DFT results

Within r2SCAN, Lu<sub>2</sub>NbVO<sub>8</sub> (I-4m2) is found to have a unit cell volume of 323.2 Å³, a number of atoms in the cell of 24 and a volume per atom of 13.47 Å³.